{"compound": "YLu3Zn2In2", "space_group": "P-4m2, #115", "method": "DFT (PBEsol)", "cell volume (Z = 1) [Å³]": 180.6, "volume per atom [Å³]": 22.58}
{"compound": "Ba3Lu2S6", "space_group": "I4/mmm, #139", "method": "r2SCAN meta-GGA", "unit cell volume [Å³]": 645.8, "number of formula units Z": 2, "volume per atom [Å³]": 29.35}